Simulation summary

| crystal | symmetry | system | method | VBM depth below vacuum [eV] |
|---|---|---|---|---|
| Mn2SnS4 | Cmmm | (110) surface, ending in half a plane of MnSn over 2 S, from the bulk band edges | r2SCAN | 5.58 |